Computed values

CuZr2S4 in Fd-3m, (110) surface, ending in half a plane of ZrS2 over CuZrS2 | r2SCAN | surface energy 1.01 J m⁻²